r²SCAN run on ferroelectric lithium tantalate, at a pressure of 10 GPa finished: lowest optical phonon at the zone centre (negative if imaginary) = 155.5 cm⁻¹, mean lattice thermal conductivity at 300 K = 11.02 W/(m K), lattice thermal conductivity across the c axis at 300 K = 9.826 W/(m K), lattice thermal conductivity along the c axis at 300 K = 13.40 W/(m K), mean lattice thermal conductivity at 300 K with a single isotope of each element = 11.04 W/(m K) [experimental value: LiTaO3 (R3c) at ambient pressure: thermal conductivity 4.4 W/(m K) (298 K), thermal conductivity 4.2 W/(m K) (single crystal); LiTaO3 (trigonal, R3c) at ambient pressure: thermal conductivity 4.4 W/(m K)]
HISS run on SnZr2 (space group I4/mmm, No. 139) finished: lowest optical phonon at the zone centre (negative if imaginary) = 154.7 cm⁻¹
GGA-PBEsol run on SnCu2P2 (space group P-3m1, No. 164) finished: lowest optical phonon at the zone centre (negative if imaginary) = 85.05 cm⁻¹
PBEsol+U run on Mg2GeSe4 (space group Fd-3m, No. 227), at a pressure of 1.5 GPa finished: lowest optical phonon at the zone centre (negative if imaginary) = 48.31 cm⁻¹
r²SCAN run on MoN (molybdenum mononitride) (space group P63/mmc, No. 194) finished: lowest optical phonon at the zone centre (negative if imaginary) = 113.1 cm⁻¹
GGA-PBEsol run on VMo2NbSi4 (space group Pmm2, No. 25) finished: lowest optical phonon at the zone centre (negative if imaginary) = 29.67 cm⁻¹
GGA-PBEsol run on CsCl-type AlPd, biaxially strained by +2.4% in the (001) plane (remark: doubtful: the k-mesh, or the interpolation on it, may be too coarse) finished: lowest optical phonon at the zone centre (negative if imaginary) = 223.8 cm⁻¹
PET-OMAD-S (machine-learned potential) run on Ti2CaSrN4 (space group P4mm, No. 99) finished: lowest optical phonon at the zone centre (negative if imaginary) = 123.2 cm⁻¹
GGA-PBEsol run on RhLaAs (space group I41md, No. 109), biaxially strained by -1.5% in the (001) plane finished: lowest optical phonon at the zone centre (negative if imaginary) = 69.72 cm⁻¹
optPBE-vdW run on HgF (mercury(I) fluoride) (space group I4/mmm, No. 139), at a pressure of 1.5 GPa finished: lowest optical phonon at the zone centre (negative if imaginary) = 42.38 cm⁻¹
r²SCAN run on NaLaIn2Br6 (space group R3) finished: lowest optical phonon at the zone centre (negative if imaginary) = 30.98 cm⁻¹, mean electronic relative permittivity = 3.610, long-wavelength refractive index (mean over directions) = 1.900, birefringence (extraordinary less ordinary index) = -0.031
r²SCAN run on Pb2Mn2S3Te (space group Pm) (remark: not the ground state) finished: lowest optical phonon at the zone centre (negative if imaginary) = 29.00 cm⁻¹
GGA-PBEsol run on WAlCN (space group P3m1, No. 156) finished: lowest optical phonon at the zone centre (negative if imaginary) = 141.4 cm⁻¹
PBEsol+D3(BJ) run on CdSnSe2 (space group P4/mmm) finished: lowest optical phonon at the zone centre (negative if imaginary) = 41.39 cm⁻¹
HSE06 run on TiCu2Al (space group Fm-3m), +0.8% biaxial strain in the (001) plane finished: lowest optical phonon at the zone centre (negative if imaginary) = 145.1 cm⁻¹
r²SCAN run on In7P2Sb5 (space group R3m, No. 160) (remark: metallic, and in good metals electrons carry most of the heat; the lattice part leaves out scattering by electrons, so may be too high) finished: lowest optical phonon at the zone centre (negative if imaginary) = 22.20 cm⁻¹, mean lattice thermal conductivity at 300 K = 9.504 W/(m K), lattice thermal conductivity across the c axis at 300 K = 10.13 W/(m K), lattice thermal conductivity along the c axis at 300 K = 8.255 W/(m K), mean lattice thermal conductivity at 300 K with a single isotope of each element = 9.548 W/(m K)
GGA-PBEsol run on SnLa2MgO6 (space group R-3, No. 148), +2.4% axial strain along [0001] at fixed cross-section finished: lowest optical phonon at the zone centre (negative if imaginary) = -61.45 cm⁻¹, mean electronic relative permittivity = 4.665, long-wavelength refractive index (mean over directions) = 2.160, birefringence (extraordinary less ordinary index) = -0.075
LDA run on Sc2O3 (scandia) (space group P63/mmc, No. 194), keeping the In2O3 lattice finished: lowest optical phonon at the zone centre (negative if imaginary) = 42.11 cm⁻¹
LDA run on PbSn2Si (space group P-6m2, No. 187) finished: lowest optical phonon at the zone centre (negative if imaginary) = 23.27 cm⁻¹
Stillinger-Weber (force field) run on Cd4Zn2SeTe5 (space group P3m1, No. 156), +3% biaxial strain in (0001), no Poisson relaxation finished: lowest optical phonon at the zone centre (negative if imaginary) = 26.26 cm⁻¹
r²SCAN run on Al3NP2 (space group P3m1, No. 156), at a pressure of 5 GPa finished: lowest optical phonon at the zone centre (negative if imaginary) = 92.33 cm⁻¹
SevenNet-l3i5 (machine-learned potential) run on NiAgTe2 (space group R-3m, No. 166) finished: lowest optical phonon at the zone centre (negative if imaginary) = 51.41 cm⁻¹
PBEsol+U+D3(BJ)-ATM run on VAsO5 (vanadyl arsenate) (space group P4/nmm, No. 129), keeping the VPO5 lattice finished: lowest optical phonon at the zone centre (negative if imaginary) = -145.0 cm⁻¹
r²SCAN run on EuMn2P2 (space group P-3m1) (remark: doubtful) finished: lowest optical phonon at the zone centre (negative if imaginary) = 112.0 cm⁻¹